1. Al1 Cu1 Te4 Zn2 (Aem2, No. 39): PBEsol conventional cell volume 875.3 Å³, number of formula units Z 4
2. Co3 Ni2 Ru1 (P-3m1, No. 164): SevenNet-l3i5 (machine-learned potential) conventional cell volume 68.69 Å³, number of formula units Z 1
3. ZrRuO4 (Pca21): r²SCAN volume of the unit cell 795.6 Å³, number of atoms in the cell 72
4. Ca2 Co1 Cu1 N1 (P4/mmm, No. 123): r²SCAN cell volume (5 atoms) 87.35 Å³
5. O6 Se1 W1 (P4cc, No. 103): PET-OMAD-S (machine-learned potential) unit-cell volume (16 atoms) 202.3 Å³
6. Na2BiO2Cl (P-1): HSE06+D3 unit cell volume (12 atoms) 207.1 Å³
7. CuAu-I-type GaSb0.5As0.5: revTPSS unit cell volume (4 atoms) 103.0 Å³
8. caesium borohydride (F-43m, No. 216): r²SCAN+rVV10 unit-cell volume 380.6 Å³, number of formula units Z 4
9. Cr2 Mn1 Ta1 (F-43m, No. 216): PBEsol unit cell volume 200.5 Å³, number of formula units Z 4
10. As2 Cl2 Cr1 Zn3 (Cmm2, No. 35): MACE-MPA-0 (machine-learned potential) unit-cell volume (Z = 2) 340.6 Å³
11. Nb3V5Ag (Imm2): r²SCAN volume of the unit cell 277.6 Å³, number of atoms in the cell 18
12. Hf1 N2 Ta1 (P-6m2, No. 187): SevenNet-l3i5 (machine-learned potential) unit cell volume (4 atoms) 44.94 Å³
13. L12 TaCo3 (Pm-3m): PET-OMat-S (machine-learned potential) cell volume (Z = 1) 48.05 Å³, volume per atom 12.01 Å³
14. Mg2 N3 Y1 Zn1 (P6_3/mmc, No. 194): r²SCAN cell volume (14 atoms) 180.5 Å³, volume per atom 12.89 Å³
15. Al1 Ga1 In1 P3 (P3m1, No. 156): LAK cell volume (6 atoms) 136.8 Å³
16. rock-salt NbC (Fm-3m): PBE conventional cell volume 90.09 Å³, number of atoms in the cell 8, volume per atom 11.26 Å³
17. Au1 Br2 Cs1 (C2/m, No. 12): HSE06 cell volume (Z = 2) 462.8 Å³
18. ordered Ti0.5Zr0.5O2 (P-4m2, No. 115): PBE conventional cell volume 65.49 Å³, number of atoms in the cell 6
19. MgGeO2 (Cm): rev-vdW-DF2 volume of the unit cell 194.3 Å³, number of atoms in the cell 16, volume per atom 12.14 Å³
20. Ga2 In1 O6 Y1 (R32, No. 155): SevenNet-0 (machine-learned potential) cell volume (hexagonal axes, 30 atoms) 339.6 Å³, volume per atom 11.32 Å³
21. Ag1 Cs3 O1 (Pm-3m, No. 221): r²SCAN volume of the conventional unit cell 201.5 Å³, number of atoms in the cell 5
22. Co1 Mn1 P1 (Pnma, No. 62): r²SCAN unit cell volume 135.6 Å³, number of atoms in the cell 12, volume per atom 11.30 Å³
23. Au1 Ba2 Sr6 (Fm-3m, No. 225): PBEsol unit cell volume (Z = 4) 1805 Å³, volume per atom 50.15 Å³
24. MgZn5Te6 (P3m1): r²SCAN volume of the conventional unit cell (Z = 1) 353.2 Å³